Te2Se (11-20) surface in P63mc, top layer Te2Se, then Te2Se by r²SCAN+rVV10 => outward displacement of the outermost Se atoms relative to the slab centre -0.23 Å
Heusler Co2MnGa in Fm-3m, -0.8% strain applied along the [110] axis by PBEsol+DMFT => largest persistent d-electron local moment in the paramagnet 3.214 Bohr magnetons, maximum short-time (τ = 0) d-shell moment 3.441 Bohr magnetons